{"formula": "GaAuCd2Te4", "sg": "I-42m", "xc": "r2SCAN+rVV10 shifted to the HSE06 gap", "refractive index at 589 nm (across c)": 3.70, "refractive index at 589 nm (along c)": 3.54}
{"formula": "Y2LaC3O9F3", "sg": "Amm2", "xc": "DFT-LDA", "volume [Å³/atom]": 11}
{"formula": "BeCu2SiTe4", "sg": "I-42m", "case": "valence-band holes", "xc": "r2SCAN + spin-orbit coupling", "remark": "The undoped crystal's own electrons and holes change the coefficient by 10 μV/K or more up to 10¹⁸ per cm³ at 300 K, up to 10¹⁹ at 600 K and up to 10²⁰ at 900 K, and the second set's often at heavier doping and lower temperature too. Those values, of which some even have their sign reversed, hang on the gap, and on giving electrons and holes the same relaxation time. r2SCAN usually makes a gap too narrow. HSE06 gives these bands a gap of 0.64 eV", "Seebeck coefficient at 300 K (doping 1e+18 per cm³) [μV/K]": 288, "Seebeck coefficient at 300 K (doping 1e+19 per cm³) [μV/K]": 177, "Seebeck coefficient at 300 K (doping 1e+20 per cm³) [μV/K]": 93, "Seebeck coefficient at 300 K (doping 1e+21 per cm³) [μV/K]": 34}
{"formula": "CaCu5-type Ni5La", "xc": "revPBE", "elastic constant C33 [GPa]": 244, "elastic constant C44 [GPa]": 59.0, "elastic constant C66 [GPa]": 45.3, "measured": "C33 230 GPa (hexagonal), C44 59.9 GPa (hexagonal)"}